crystal, space group, theory, density of states within about 0.2 eV of the Fermi energy [states/eV per atom]
Al5NAs2Bi2, "R3m, no. 160", r²SCAN+D4, 0.154